First-principles data

At the MPB, on r²SCAN with the gap of HSE06 level, CuPt-ordered InGaP2 (space group R3m) shows a min. pitch of two adjacent waveguides operating at 1550 nm of 1187 nm.